Computed values

| formula | symmetry | functional | result |
|---|---|---|---|
| tetragonal Ca₂Pd₃AgGe₄ | #115 | r²SCAN | volume 19.2 Å³/atom |
| 1L-PtSSe/1L-SnSb₂Te₄ | - | r2SCAN+rVV10 | binding energy 15.32 meV/Å²; spacing 3.457 Å; interface dipole 0.158 eV |
| MgSi2 | R-3m | HSE | theoretical band gap 0.00 eV |
| monoclinic C₁₀H₁₂O₃ | #4 | HSE | theoretical band gap 5.12 eV |